DFT results

* Zn3RuO5 in P63/mmc: DFT (r2SCAN) (remark: the magnetic order is undecided) maximum on-site magnetic moment 1.00 μB, saturation magnetization 0.20 T, magnitude of the spin polarization at the Fermi level 65 %, ferromagnetic stabilization energy relative to the lowest competing magnetic order 0.0 meV per magnetic atom
* ScZr in P-6m2: DFT (r2SCAN) maximum on-site magnetic moment 0.14 μB, saturation magnetization 0.07 T, magnitude of the spin polarization at the Fermi level 3 %, ferromagnetic stabilization energy relative to the lowest competing magnetic order 4 meV per magnetic atom
* LTO La2CuO4: r²SCAN+U maximum on-site magnetic moment 0.60 μB, saturation magnetization 0.00 T, ferromagnetic stabilization energy relative to the lowest competing magnetic order -181 meV per magnetic atom; vs measured: ordered moment 0.48 μB (orthorhombic, for Cu, 11 K, neutron diffraction)
* Mn2Rh2C in P4/mmm: DFT (r2SCAN) maximum on-site magnetic moment 4.29 μB, saturation magnetization 0.00 T, magnitude of the spin polarization at the Fermi level 0.00 %, ferromagnetic stabilization energy relative to the lowest competing magnetic order -146 meV per magnetic atom
* ScMoO2 in P-1: DFT (r2SCAN) maximum on-site magnetic moment 1.53 μB, ferromagnetic stabilization energy relative to the lowest competing magnetic order -224 meV per magnetic atom
* zircon-type PrCrO4: r²SCAN+U (remark: 4f moments left out) maximum on-site magnetic moment 0.79 μB, saturation magnetization 0.13 T, ferromagnetic stabilization energy relative to the lowest competing magnetic order 3.2 meV per magnetic atom
* MgFeO(BO3) in Pnma: r²SCAN+U maximum on-site magnetic moment 3.97 μB, saturation magnetization 0.00 T, ferromagnetic stabilization energy relative to the lowest competing magnetic order -19 meV per magnetic atom
* YWO4 in Cmmm: hybrid DFT (HSE06) maximum on-site magnetic moment 0.40 μB, saturation magnetization 0.00 T, ferromagnetic stabilization energy relative to the lowest competing magnetic order -2 meV per magnetic atom
* NiO in Fm-3m: r²SCAN+rVV10 maximum on-site magnetic moment 1.57 μB, saturation magnetization 0.00 T, ferromagnetic stabilization energy relative to the lowest competing magnetic order -173 meV per magnetic atom; vs measured: ordered moment 1.8 μB (for Ni, antiferromagnetic)
* Sr2NbVO6 in I4/m: r²SCAN+U maximum on-site magnetic moment 1.44 μB, saturation magnetization 0.00 T, ferromagnetic stabilization energy relative to the lowest competing magnetic order -44 meV per magnetic atom
* ThVO3 in Pnma: r²SCAN+U maximum on-site magnetic moment 2.08 μB, saturation magnetization 0.00 T, ferromagnetic stabilization energy relative to the lowest competing magnetic order -43 meV per magnetic atom
* CrGeS3 in R-3: r²SCAN+rVV10 maximum on-site magnetic moment 2.75 μB, saturation magnetization 0.00 T, ferromagnetic stabilization energy relative to the lowest competing magnetic order -4 meV per magnetic atom
* BaFe3Ga3 in P21/m: DFT-PBEsol maximum on-site magnetic moment 2.17 μB, saturation magnetization 0.00 T, magnitude of the spin polarization at the Fermi level 0.00 %, ferromagnetic stabilization energy relative to the lowest competing magnetic order -4 meV per magnetic atom
* YMnBi2 in P-3m1: DFT (r2SCAN) maximum on-site magnetic moment 4.22 μB, saturation magnetization 0.42 T, magnitude of the spin polarization at the Fermi level 81 %, ferromagnetic stabilization energy relative to the lowest competing magnetic order 34 meV per magnetic atom
* MnCoSi2 in P21: DFT (r2SCAN) maximum on-site magnetic moment 1.79 μB, saturation magnetization 0.54 T, magnitude of the spin polarization at the Fermi level 68 %, ferromagnetic stabilization energy relative to the lowest competing magnetic order 17 meV per magnetic atom
* Nb15MnC16 in Im-3m: DFT-PBEsol maximum on-site magnetic moment 2.27 μB, saturation magnetization 0.00 T, magnitude of the spin polarization at the Fermi level 0.00 %, ferromagnetic stabilization energy relative to the lowest competing magnetic order -34 meV per magnetic atom
* Gd2RuO5 in C2/m: DFT (r2SCAN) (remark: the magnetic order is undecided) maximum on-site magnetic moment 6.86 μB, saturation magnetization 0.00 T, ferromagnetic stabilization energy relative to the lowest competing magnetic order -6 meV per magnetic atom
* ZrV2O6 in C2/m: r²SCAN+U maximum on-site magnetic moment 0.76 μB, saturation magnetization 0.00 T, ferromagnetic stabilization energy relative to the lowest competing magnetic order -11 meV per magnetic atom
* TiCrC2 in R-3m: DFT (r2SCAN) (remark: the magnetic order is undecided) maximum on-site magnetic moment 1.77 μB, saturation magnetization 0.55 T, magnitude of the spin polarization at the Fermi level 71 %, ferromagnetic stabilization energy relative to the lowest competing magnetic order 1 meV per magnetic atom
* FeF3 in Pnma: r²SCAN+U maximum on-site magnetic moment 4.06 μB, saturation magnetization 0.00 T, ferromagnetic stabilization energy relative to the lowest competing magnetic order -65 meV per magnetic atom; vs measured: FeF3 (R-3c): saturation magnetisation 0.00402 T (300 K, weak ferromagnetic moment); FeF3 (pyrochlore, Fd-3m): ordered moment 3.32 μB (for Fe, neutron diffraction)
* Ac8Ru4O19 in P-4: DFT-PBEsol maximum on-site magnetic moment 1.58 μB, saturation magnetization 0.00 T, ferromagnetic stabilization energy relative to the lowest competing magnetic order -49 meV per magnetic atom
* ZnPdScF7 in P-1: DFT (r2SCAN) maximum on-site magnetic moment 1.36 μB, saturation magnetization 0.00 T, ferromagnetic stabilization energy relative to the lowest competing magnetic order -68 meV per magnetic atom
* CaCr2Bi2 in Pmma: DFT (r2SCAN) maximum on-site magnetic moment 3.25 μB, saturation magnetization 0.00 T, magnitude of the spin polarization at the Fermi level 0.00 %
* Ir2O3F in P-1: DFT (r2SCAN) (remark: the magnetic order is undecided) maximum on-site magnetic moment 0.20 μB, saturation magnetization 0.00 T, magnitude of the spin polarization at the Fermi level 0.00 %, ferromagnetic stabilization energy relative to the lowest competing magnetic order -4 meV per magnetic atom